Simulation summary

compound, space group, theory, magnetic moment per formula unit [μB]
Cd8Sb2Te5, C2/c, r²SCAN+rVV10, 0.00
monoclinic La₄Co₄O₁₁, "Pm, #6", DFT-r2SCAN, 0.00
orthorhombic Eu₃Ge₅, "Cmcm, #63", DFT-r2SCAN, 6.92
monoclinic Fe₅Pd₇, "C2/m, #12", DFT-r2SCAN, 17.69